Calculated properties

PBE0 run on m-HfO2, complex of a substitutional yttrium impurity at the hafnium site and a substitutional carbon impurity at the oxygen site finished: association energy for C_O⁺⁴ + Y_Hf⁻¹ → (C_O-Y_Hf)⁺³ (positive means attraction) = 1.08 eV, association energy for C_O⁺³ + Y_Hf⁻¹ → (C_O-Y_Hf)⁺² (positive means attraction) = 1.09 eV, association energy for C_O⁺¹ + Y_Hf⁻¹ → (C_O-Y_Hf)⁰ (positive means attraction) = 0.59 eV, association energy for C_O⁻¹ + Y_Hf⁻¹ → (C_O-Y_Hf)⁻² (positive means attraction) = -0.23 eV, association energy for C_O⁻² + Y_Hf⁻¹ → (C_O-Y_Hf)⁻³ (positive means attraction) = -0.92 eV